{"compound": "AuSn3Sr", "space_group": "Cmmm", "method": "DFT-r2SCAN", "absorption cross section per particle volume (C_abs/V) for a small sphere immersed in water, 400 to 700 nm [μm²/μm³]": 19, "absorption cross section per particle volume (C_abs/V) for a small sphere immersed in water, 700 to 1350 nm [μm²/μm³]": 4.9}